First-principles data

When CuTe2Cl (P21/c) is calculated with DD-r²SCANH with spin-orbit coupling, the bandgap difference (lowest direct − fundamental, DD-r2SCANH) is 0.29 eV.
When MoFeP (P-62m) is calculated with PBE, the atomic volume is 12.2 Å³ per atom.
We ran r²SCAN+rVV10 on Mn2TlAsTe (P4/nmm) and found that its atomic volume is 25.4 Å³ per atom.
We ran r²SCAN+rVV10 on CsLiAg2Po2 (C2/m) and found that its atomic volume is 31.0 Å³ per atom.